Simulation summary

[DFT-r2SCAN] Ni3Cu13 (Amm2): bulk modulus B = 174 GPa
[DFT-r2SCAN] Cd2SnSiP4 (I-4): average volume per atom = 23 Å³ per atom
[r2SCAN+rVV10] 6H-CdI2 (P-3m1), at a temperature of 300 K: κL along a in a single 100 nm grain = 1.1 W m⁻¹ K⁻¹, phonon thermal conductivity in the b direction inside one 100 nm grain = 1.1 W m⁻¹ K⁻¹, κL along c in a single 100 nm grain = 0.28 W m⁻¹ K⁻¹
[r2SCAN+rVV10] Ho6YSe8 (Fm-3m): average volume per atom = 24 Å³ per atom
[DFT-r2SCAN] Zr3BTe (Cmcm) (remark: metallic, and in good metals electrons carry most of the heat): Pugh's ductility index (B/G) = 1.65, longitudinal sound velocity = 5.63 km/s, shear wave velocity = 3.26 km/s, average acoustic velocity = 3.62 km/s, θD = 400 K, lower limit of lattice thermal conductivity = 0.93 W m⁻¹ K⁻¹
[DFT-r2SCAN] LiMgCd6 (P-6m2): unscreened Drude plasma frequency ħω_p = 6.78 eV, lowest plasmon energy = 8.57 eV, plasmonic FOM (−Re ε/Im ε) at 633 nm = 1.6, solar absorptance at zero transmittance = 18 %, T_vis of a 10 nm film = 16 %, hyperbolic bandwidth = 0.00 eV
[mBEEF] SrAg2GeO4 (I222): calculated min. direct gap = 1.474 eV
[DFT-r2SCAN] Sr2EuMgSi2O8 (P-1) (remark: without scattering by spins): phononic thermal conductivity κph parallel to the crystallographic a axis at 300 K from the BTE at the r2SCAN level = 1.93 W m⁻¹ K⁻¹, b-axis κl at T = 300 K obtained by solving the BTE with the r²SCAN functional = 1.98 W m⁻¹ K⁻¹, phonon thermal conductivity along the c axis at 300 K from r2SCAN Boltzmann transport calculations = 1.55 W m⁻¹ K⁻¹, Tr(κL)/3 of the isotopically pure material at 300 K (BTE, r2SCAN functional) = 1.81 W m⁻¹ K⁻¹, lattice thermal conductivity along the most conductive direction at 300 K (BTE, r2SCAN) = 2.00 W m⁻¹ K⁻¹